{"compound": "MgSnSeTe", "space_group": "P63mc", "method": "r2SCAN+rVV10", "density [g/cc]": 4.650, "nearest-neighbor distance averaged over all atoms [Å]": 2.742, "a-axis lattice constant [Å]": 4.220, "c lattice constant [Å]": 16.19, "mean bond length between the Mg site and its 3 nearest neighbours [Å]": 2.539}